We ran DFT (r2SCAN) on Al$_4$FeIr$_3$ (space group I4/mmm) and found that its mean atoms-in-molecules (AIM) charge on Fe is -0.93 e, its mean atoms-in-molecules (AIM) charge on Ir is -2.67 e and its mean atoms-in-molecules (AIM) charge on Al is 2.24 e.
We ran DFT (r2SCAN) on BaSr2Sn6 (space group P6/mmm) and found that its mean atoms-in-molecules (AIM) charge on Ba is 1.24 e, its mean atoms-in-molecules (AIM) charge on Sr is 1.40 e and its mean atoms-in-molecules (AIM) charge on Sn is -0.67 e.
We ran DFT (r2SCAN) on Co$_3$Ni$_2$ (space group R$\bar{3}$m) and found that its mean atoms-in-molecules (AIM) charge on Co is 0.06 e and its mean atoms-in-molecules (AIM) charge on Ni is -0.09 e.
We ran DFT (r2SCAN) on ClO$_3$Ra$_2$Sc (space group P4/nmm) and found that its mean atoms-in-molecules (AIM) charge on Ra is 1.58 e, its mean atoms-in-molecules (AIM) charge on Sc is 2.01 e, its mean atoms-in-molecules (AIM) charge on O is -1.45 e and its mean atoms-in-molecules (AIM) charge on Cl is -0.83 e.
We ran r2SCAN+U on Li$_2$Mn$_2$NiO$_6$ (space group Cmce) and found that its mean atoms-in-molecules (AIM) charge on Li is 0.91 e, its mean atoms-in-molecules (AIM) charge on Ni is 1.32 e, its mean atoms-in-molecules (AIM) charge on Mn is 1.97 e and its mean atoms-in-molecules (AIM) charge on O is -1.18 e.
When Ag3CrO6 (space group Cmc21) is calculated with DFT (r2SCAN), the mean atoms-in-molecules (AIM) charge on Ag is 1.05 e, the mean atoms-in-molecules (AIM) charge on Cr is 2.14 e and the mean atoms-in-molecules (AIM) charge on O is -0.88 e.
We ran DFT (r2SCAN) on Au$_4$CuMg$_2$Y (space group R$\bar{3}$m) and found that its mean atoms-in-molecules (AIM) charge on Y is 1.84 e, its mean atoms-in-molecules (AIM) charge on Mg is 1.60 e, its mean atoms-in-molecules (AIM) charge on Cu is 0.23 e and its mean atoms-in-molecules (AIM) charge on Au is -1.32 e.
When La2Ir3Al5 (space group Ibam) is calculated with DFT (r2SCAN), the mean atoms-in-molecules (AIM) charge on La is 1.49 e, the mean atoms-in-molecules (AIM) charge on Ir is -3.41 e and the mean atoms-in-molecules (AIM) charge on Al is 1.45 e.